Simulation summary

* 21R-silicon carbide (R3m): GFN1-xTB (tight binding) unit-cell volume (hexagonal axes) 473.9 Å³, number of atoms in the cell 42, volume per atom 11.28 Å³